DFT results

Al₂CaO₄ (#11); rMS-RPBEl; volume of the conventional unit cell (Z = 2) 150.1 Å³
Sn₂SiGe₃ (#8); DFT (PBEsol); volume of the conventional unit cell (Z = 4) 621.1 Å³
SnNi₃SiP (#36); r2SCAN meta-GGA; volume of the conventional unit cell 328.3 Å³; number of formula units Z 4; volume per atom 13.68 Å³
FeB (Cmcm); PET-OMat-S (machine-learned potential); volume of the conventional unit cell 63.74 Å³; number of atoms in the cell 8; volume per atom 7.967 Å³
Mo₃Al₂MgPbO₁₁ (#186); r2SCAN meta-GGA; volume of the conventional unit cell (36 atoms) 396.4 Å³
GaInS₂ (#31); PET-OMAD-S (machine-learned potential); volume of the conventional unit cell 171.9 Å³; number of formula units Z 2
AgAl3 (P-6m2); PET-MAD-S 1.6 (machine-learned potential); volume of the conventional unit cell 65.05 Å³; number of atoms in the cell 4
CoCs₂O₃ (#63); DFT (PBE); volume of the conventional unit cell 554.4 Å³; number of atoms in the cell 24; volume per atom 23.10 Å³
Zr₂TiHfSe₈ (#121); DFT (PBE); volume of the conventional unit cell 575.0 Å³; number of formula units Z 2
Ag (#225); DFT (PBEsol); volume of the conventional unit cell 66.49 Å³; number of atoms in the cell 4
Ti₂LaCsS₆ (#187); PW91; volume of the conventional unit cell 226.6 Å³; number of atoms in the cell 10
InWO4 (Pnma); r2SCAN meta-GGA; volume of the conventional unit cell (48 atoms) 793.0 Å³
ZnO (#129); DFT-LDA; volume of the conventional unit cell (4 atoms) 50.79 Å³
Rh₂Na₂GeS₆ (#12); r2SCAN meta-GGA; volume of the conventional unit cell (Z = 2) 426.1 Å³; volume per atom 19.37 Å³
Zr4GaSi (P4/mcc); DFT (PBEsol); volume of the conventional unit cell 231.2 Å³; number of formula units Z 2
Cu₃ZrS₄ (#215); SOGGA; volume of the conventional unit cell 160.9 Å³; number of formula units Z 1
VNb₃Se₂ (#99); rVV10; volume of the conventional unit cell 114.3 Å³; number of atoms in the cell 6; volume per atom 19.06 Å³
GaAlSb2 (P-4m2); PET-OMAD-S+D3(BJ) (machine-learned potential); volume of the conventional unit cell 222.8 Å³; number of atoms in the cell 8; volume per atom 27.85 Å³
TiNbCN (#156); DFT (PBEsol); volume of the conventional unit cell (Z = 1) 42.52 Å³
Heusler MnRh₂Ge; PBE+D3; volume of the conventional unit cell 216.2 Å³; number of formula units Z 4
In₅Ag (#140); HSE06 hybrid DFT; volume of the conventional unit cell (Z = 4) 605.6 Å³
ZnTe (Pnma); bond-order (force field); volume of the conventional unit cell 260.9 Å³; number of atoms in the cell 8
K2NiF4-type ZnRb₂F₄ (#139); BLYP; volume of the conventional unit cell (14 atoms) 256.1 Å³
3R-NbS2 (R3m); r2SCAN+rVV10; volume of the conventional unit cell (hexagonal axes, Z = 3) 177.6 Å³